Computed values

N substituting for Si at the Si(001)/SiO2 interface (dimer-containing model), 1.69×10¹⁴ cm⁻² by r2SCAN (remark: another sort of site lies lower; energies inside the oxide are probably several eV too high; a lone dopant may differ; an idealized interface; this method failed its lab check) → energy relative to the main interface site (as an interstitial, in the interface) -0.67 eV, energy relative to the main interface site (in place of O, in the interface) -0.65 eV, energy relative to the main interface site (in place of O, in the interior of SiO2) 0.29 eV, energy relative to the main interface site (in place of Si, in the interior of SiO2) 12.54 eV
Si(001)/SiO2 interface with interstitial Fe, abrupt model, 1.69×10¹⁴ cm⁻² by HSE06 (remark: energies inside the oxide are probably several eV too high; an idealized interface; this method failed its lab check) → energy relative to the main interface site (as an interstitial, in the interior of Si) -0.17 eV, energy relative to the main interface site (as an interstitial, in the interface) 0.00 eV, energy relative to the main interface site (as an interstitial, in the interior of SiO2) 1.91 eV
Ga in place of Si at the interface of CoSi2(110) on Si(110), 1.59×10¹⁴ per cm² by r2SCAN (remark: the contact is strongly strained; an idealized interface; this method failed its lab check) → energy relative to the main interface site (in place of Co, in the interior of CoSi2) 0.71 eV
C-doped TiSi(001)/Si(111) interface (C on Si site), 1.95×10¹⁴ cm⁻² by r2SCAN (remark: another sort of site lies lower; the contact is strongly strained; a lone dopant may differ; an idealized interface; this method failed its lab check) → energy relative to the main interface site (in place of Si, in the interior of Si) 1.07 eV, energy relative to the main interface site (in place of Si, in the sixth atomic layer of Si) 1.03 eV, energy relative to the main interface site (in place of Si, in the third atomic layer of Si) 0.94 eV, energy relative to the main interface site (in place of Si, in the first atomic layer of Si) 1.31 eV, energy relative to the main interface site (as an interstitial, in the interface) 0.05 eV, energy relative to the main interface site (in place of Si, in the first atomic layer of TiSi) 0.00 eV
substitutional Be on Ge or Si sites at the Si/Si0.75Ge0.25(001) heterointerface, 1.66×10¹⁴ cm⁻² by r2SCAN (remark: the alloy is an ordered stand-in) → energy relative to the main interface site (in place of Si, in the first atomic layer of Si0.75Ge0.25) 0.07 eV, energy relative to the main interface site (in place of Si, in the interior of Si) 0.29 eV
H_i at the NiGe(212)/Ge(001) interface, 1.55×10¹⁴ cm⁻² by HSE06 (remark: the contact is strongly strained; an idealized interface; the same calculation in r2SCAN failed its lab check) → energy relative to the main interface site (as an interstitial, in the interior of Ge) 1.59 eV, energy relative to the main interface site (as an interstitial, in the interface) 0.00 eV, energy relative to the main interface site (as an interstitial, in the interior of NiGe) 0.58 eV
substitutional As on Ge or Si sites at the Si0.5Ge0.5/Si(001) interface, 1.69×10¹⁴ cm⁻² by HSE06 (remark: the alloy is an ordered stand-in) → energy relative to the main interface site (in place of Si, in the interior of Si) 0.00 eV, energy relative to the main interface site (in place of Si, in the third atomic layer of Si) 0.00 eV, energy relative to the main interface site (in place of Si, in the second atomic layer of Si) 0.03 eV, energy relative to the main interface site (in place of Ge, in the interior of Si0.5Ge0.5) 0.07 eV
NiGe(001)/Ge(001) interface with Sb substituted for Ge, 1.03×10¹⁴ cm⁻² by r2SCAN (remark: the contact is strongly strained; an idealized interface; this method failed its lab check) → energy relative to the main interface site (in place of Ge, in the interior of Ge) 1.13 eV, energy relative to the main interface site (in place of Ge, in the seventh atomic layer of Ge) 0.84 eV, energy relative to the main interface site (in place of Ge, in the third atomic layer of Ge) 0.40 eV, energy relative to the main interface site (in place of Ge, in the first atomic layer of Ge) 0.02 eV, energy relative to the main interface site (in place of Ge, in the third atomic layer of NiGe) 0.00 eV, energy relative to the main interface site (in place of Ge, in the interior of NiGe) 0.69 eV